Q: What does r²SCAN give for Y2Si(PO4)2(P2O7) (P21212, orthorhombic)?
A: The volume is 14.2 Å^3/atom.

Q: What does GGA-PBEsol give for In2C3N6 (C2/m, monoclinic) (uniaxially strained by +3% along [100])?
A: The wavenumber of the lowest-lying optical phonon at the Brillouin zone centre (negative if imaginary) is 11.43 1/cm.

Task: estimate the r²SCAN result for CdGe2O5 (P-1, triclinic).
Answer: B/G 2.17, P-wave velocity VP 6.00 km s⁻¹, transverse acoustic velocity 3.21 km s⁻¹, average acoustic velocity 3.58 km s⁻¹, Debye temp. 476 K and minimum lattice thermal conductivity κ_min 1.4 W/(m K)

Task: estimate the r²SCAN+rVV10 result for La3Ge3Br2 (C2/m).
Answer: ωp 1.82 eV, RMS Fermi velocity 3.55 ×10⁵ m/s, product of resistivity and mean free path 55.0 ×10⁻¹⁶ Ω m², minimum plasma energy ħω_p 0.72 eV, maximum plasma energy ħω_p 2.78 eV and ρλ product along the best axis 24.8 ×10⁻¹⁶ Ω m²

Q: What does r²SCAN give for La2Ir3Sn (R-3m, rhombohedral)?
A: The La 5d electron count per atom (filled states) is 2.2, the La 5d-band center vs. EF (occupied states) is -2.85 eV, the La 4f electron count per atom (filled states) is 0.2, the La 4f-band center vs. EF (occupied states) is -1.93 eV, the Ir 5d electron count per atom (filled states) is 8.0 and the Ir 5d-band center vs. EF (occupied states) is -2.52 eV.

Q: What does r²SCAN+rVV10 with HSE06 band edges give for P63/mmc Al5C3N(0001) on Fm-3m PbSe(111)?
A: The valence band discontinuity ΔEv (positive if higher in Al5C3N) is -0.886 eV.

Q: What does r²SCAN give for Ba2CuGe2O7 (P-421m)?
A: The electron DOS mass mde is 21 m₀, the electron effective density of states (Nc) at 300 K is 2.5e+21 cm⁻³, the spacing of the two lowest conduction bands in the spin channel of the CBM is 1.64 eV, the mh is 11 m₀, the hole DOS effective mass is 18 m₀ and the effective density of states for holes at T = 300 K is 1.8e+21 cm⁻³.

Task: estimate the r²SCAN+rVV10 result for Cmcm Pd3Te2(021) on P63/mmc Ti3Al(0001).
Answer: shortest interfacial contact distance 2.41 Å and work function of Pd3Te2 minus that of Ti3Al 0.39 eV

Q: What does r²SCAN give for Mg3PdCu (Cmcm, orthorhombic) (remark: metallic, and in good metals electrons carry most of the heat)?
A: The B/G is 2.00, the P-wave velocity VP is 4.87 km s⁻¹, the transverse acoustic velocity is 2.67 km s⁻¹, the average acoustic velocity is 2.97 km s⁻¹, the Debye temp. is 346 K and the minimum lattice thermal conductivity κ_min is 0.86 W/(m K).

Task: estimate the r²SCAN+rVV10 result for Ru(10-10) (P63/mmc) on top of HoS(100) (Fm-3m).
Answer: ideal work of separation 2.63 J m⁻², shortest interfacial contact distance 2.54 Å and work function of Ru minus that of HoS 2.39 eV

Q: What does r²SCAN give for Ba2Pt6GaSb (C2/m, monoclinic)?
A: The C44 is 46.0 GPa, the C55 is 28.4 GPa, the C66 is 34.7 GPa, the C15 is -4.6 GPa, the C25 is -13.7 GPa and the C35 is -3.4 GPa.

Task: estimate the r²SCAN+rVV10 result for KNp2Se6 (Immm, orthorhombic).
Answer: ⟨q_Bader⟩(K) 0.82 e, ⟨q_Bader⟩(Np) 1.83 e and ⟨q_Bader⟩(Se) -0.75 e

Q: What does r²SCAN give for ordered Rb0.8K0.2H(11-20) (R-3m, rhombohedral) (8.3-Å-thick slab)?
A: The theoretical Eg (direct) is 2.961 eV.

Task: estimate the HSE result for Na3TbMo2O6 (C2/m, monoclinic) (remark: 4f levels left out).
Answer: theoretical smallest direct gap 3.67 eV

Task: estimate the r²SCAN result for La2MgGa3Al4 (P-4m2, tetragonal).
Answer: ωp 3.89 eV, RMS Fermi velocity 4.55 ×10⁵ m/s, product of resistivity and mean free path 16.4 ×10⁻¹⁶ Ω m², minimum plasma energy ħω_p 3.53 eV, maximum plasma energy ħω_p 4.52 eV and ρλ product along the best axis 12.3 ×10⁻¹⁶ Ω m²

Q: What does r²SCAN and r²SCAN+rVV10 give for SrAu2SnSe4 (I222, orthorhombic) (remark: signs depend on the cell's orientation)?
A: The Pockels coefficient r41 is 2.89 pm/V, the Pockels coefficient r52 is 1.56 pm/V and the Pockels coefficient r63 is 1.38 pm/V.